DFT results

KVO₂(IO₃)₂·H₂O in P2₁2₁2₁, no. 19 was studied in r2SCAN meta-GGA, where its valence-band separation Ev1 − Ev2 equals 0.00 eV.